## ScGeO (P4/nmm)
SevenNet-0 (machine-learned potential) results
remark: doubtful: it relaxed to a cell whose proportions differ from the given one's by over 8%
volume of the conventional unit cell (Z = 2): 78.89 Å³

## trigonal TiSi$_{3}$C$_{3}$Sn (P3m1, no. 156)
rev-vdW-DF2 results
unit cell volume (Z = 1): 107.0 Å³
volume per atom: 13.38 Å³

## cubic LiTaIrAl (F$\bar{4}$3m, no. 216)
PBEsol results
cell volume: 227.7 Å³
number of atoms in the cell: 16

## orthorhombic AlNb$_{2}$C$_{2}$ (Immm, no. 71)
MS1 results
unit cell volume (Z = 2): 123.4 Å³
volume per atom: 12.34 Å³

## cubic PbZrO3 (Pm-3m)
PET-MAD-S 1.6 (machine-learned potential) results
unit cell volume (Z = 1): 71.82 Å³
volume per atom: 14.36 Å³

## Zn2GaAl3O8 (Cm)
PBE results
unit cell volume (28 atoms): 290.6 Å³

## KPS (P21/m)
optPBE-vdW results
volume of the unit cell (6 atoms): 167.2 Å³
volume per atom: 27.86 Å³

## cubic NiSn (Pm$\bar{3}$m, no. 221)
SevenNet-l3i5 (machine-learned potential) results
cell volume V: 33.02 Å³
number of formula units Z: 1

## orthorhombic HfWO$_{5}$ (Pmn2$_{1}$, no. 31)
SevenNet-l3i5 (machine-learned potential) results
unit cell volume (Z = 2): 205.7 Å³
volume per atom: 14.69 Å³

## monoclinic Fr$_{2}$In$_{2}$As$_{2}$O (C2/m, no. 12)
r2SCAN+rVV10 results
cell volume (Z = 2): 423.8 Å³

## tetragonal ordered Cd$_{0.6}$Mg$_{0.4}$Te (I$\bar{4}$m2, no. 119)
PET-OMAD-S (machine-learned potential) results
conventional cell volume: 677.5 Å³
number of atoms in the cell: 20

## tetragonal Cu$_{2}$ZnVS$_{4}$ (I$\bar{4}$, no. 82)
PBEsol results
unit cell volume: 286.9 Å³
number of atoms in the cell: 16

## orthorhombic HfZr$_{3}$Pt$_{8}$ (Immm, no. 71)
HSE06 results
volume of the conventional unit cell: 415.0 Å³
number of formula units Z: 2

## NaTlTe2 (I4/mcm)
HSEsol results
cell volume: 490.2 Å³
number of formula units Z: 4

## orthorhombic Y$_{4}$AgS$_{2}$ (Cmcm, no. 63)
r2SCAN results
unit-cell volume: 684.6 Å³
number of formula units Z: 4

## orthorhombic BaCaZr$_{2}$O$_{6}$ (Cmmm, no. 65)
r2SCAN results
conventional cell volume: 283.0 Å³
number of atoms in the cell: 20

## B2 MgAu
r2SCAN results
cell volume (2 atoms): 35.00 Å³

## AgBi9Nb4W4O36 (Pm)
r2SCAN results
cell volume: 744.1 Å³
number of atoms in the cell: 54

## orthorhombic Sn$_{3}$ZnO$_{4}$ (Pmm2, no. 25)
LDA results
cell volume: 133.2 Å³
number of atoms in the cell: 8

## α-Ti
PBE results
volume of the conventional unit cell: 34.71 Å³
number of atoms in the cell: 2
volume per atom: 17.35 Å³

## spinel Zn$_{2}$SnO$_{4}$
PBEsol results
unit cell volume: 647.4 Å³
number of formula units Z: 8

## rhombohedral CaMgS$_{2}$ (R$\bar{3}$m, no. 166)
r2SCAN results
volume of the conventional unit cell (hexagonal axes): 243.0 Å³
number of formula units Z: 3
volume per atom: 20.25 Å³

## monoclinic Na$_{2}$Pd$_{3}$ (C2/m, no. 12)
SOGGA results
unit cell volume: 198.5 Å³
number of formula units Z: 2

## monoclinic Sr$_{3}$NI$_{3}$ (C2/m, no. 12)
r2SCAN+rVV10 results
volume of the conventional unit cell: 990.4 Å³
number of formula units Z: 4